Compound & Space group & Functional & Result \\
\hline
L12-ordered CoPt3 & - & PBEsol & Drude plasma energy ħω_p in the majority-spin channel 5.0 eV; majority-spin DOS at E_F 0.44 per eV per atom; e–ph coupling parameter λ_maj of majority-spin electrons 0.29; majority-spin transport electron-phonon coupling constant 0.28; ω_p for minority-spin electrons 4.7 eV; N(E_F) for minority spin 0.91 per eV per atom \\
Tb2Fe17C & C2/m, #12 & r²SCAN+DMFT at 600 K with a fixed double counting & change in resistivity ρ on lowering the assumed scattering rate from Γ to Γ/10 5 %; κ_el (DMFT, PM phase, T = 600 K) 13.7 W/(m·K) \\